{"compound": "Au2Al2Se3Te", "space_group": "No. 5", "method": "DD-r2SCANH", "calculated bandgap [eV]": 2.10}
{"compound": "HfZrTiZn", "space_group": "No. 99", "method": "r²SCAN", "second-order elastic constant C11 [GPa]": 173, "second-order elastic constant C12 [GPa]": 59.4, "second-order elastic constant C13 [GPa]": 91.0, "second-order elastic constant C33 [GPa]": 137, "second-order elastic constant C44 [GPa]": 83.0, "second-order elastic constant C66 [GPa]": 47.1}
{"compound": "spinel cadmium gallium oxide", "space_group": "No. 227", "method": "PET-OMat-S (machine-learned potential)", "Tr(κ_L)/3 at 300 K [W/(m·K)]": 9.216, "orientation-averaged phonon thermal conductivity at 300 K for isotopically pure material [W/(m·K)]": 9.317}
{"compound": "ScZr3Zn6", "space_group": "No. 11", "method": "r²SCAN", "minimum scandium–zinc bond distance d_min [angstrom]": 2.71, "nearest-neighbour spacing d(Zn–Zn) [angstrom]": 2.76, "minimum zirconium–zinc bond distance d_min [angstrom]": 2.76}
{"compound": "Bi2S3(100)/Sb2S3(100) heterojunction", "method": "r2SCAN+rVV10 with HSE06 band edges", "valence band offset (film relative to the substrate) [eV]": -0.282}
{"compound": "KCuO2(110)/B6P(01-12) heterojunction", "method": "r2SCAN+rVV10 with HSE06 band edges", "valence band offset (film relative to the substrate) [eV]": -2.06, "conduction band offset (film relative to the substrate) [eV]": -2.32}
{"compound": "Sc4W2Al3C3", "space_group": "No. 15", "method": "r²SCAN", "plasma frequency ω_p [eV]": 3.01, "Fermi-surface rms average of v_F [×10⁵ m/s]": 3.68, "ρ·λ [×10⁻¹⁶ Ω m²]": 21.8, "lowest Drude plasma frequency [eV]": 1.50, "largest principal plasma frequency [eV]": 3.59, "resistivity scaling figure of merit ρλ for the best axis [×10⁻¹⁶ Ω m²]": 15.3}
{"compound": "Zn2Sn3O8", "space_group": "No. 186", "method": "r²SCAN", "Zn 3d orbital occupancy per atom": 10, "occupied Zn 3d band center relative to the valence band maximum [eV]": -4.06, "Sn 5s orbital occupancy per atom": 0.7, "occupied Sn 5s band center relative to the valence band maximum [eV]": -6.37, "Sn 5p orbital occupancy per atom": 0.9, "occupied Sn 5p band center relative to the valence band maximum [eV]": -3.75}
{"compound": "ilmenite-type sodium metaniobate", "method": "r²SCAN", "CBM effective mass [m_0]": 2.30}
{"compound": "a-Hf0.7Nb0.3O1.56N0.39–GaN interface", "method": "dielectric-dependent PBE0", "remark": "a learned potential made the glass", "calculated band gap of the dielectric [eV]": 4.106}
{"compound": "YOF(0001)/CdSiAs2(110) heterojunction", "method": "r2SCAN+rVV10 with HSE06 band edges", "valence band offset (film relative to the substrate) [eV]": -2.94, "conduction band offset (film relative to the substrate) [eV]": 2.26}
{"compound": "Ti2Pt2GeSn", "space_group": "No. 160", "method": "r²SCAN", "ε_s": 23.5}
{"compound": "SrCrMn2F8", "space_group": "Cmmm", "system": "(010) surface, 11.1 Å film", "method": "r²SCAN", "remark": "not the ground state", "largest atomic spin magnetic moment [μ_B]": 4.428}
{"compound": "CoRhZrTe6", "space_group": "P21/m", "method": "r2SCAN+rVV10", "volume per atom [Å³ per atom]": 25.5}
{"compound": "Ti4PtPd", "space_group": "P4/mmm", "method": "GGA-PBEsol", "formation enthalpy [eV/atom]": -0.59}
{"compound": "NaAgCrCl6", "space_group": "C2", "method": "r2SCAN+U", "calculated smallest direct gap [eV]": 0.52}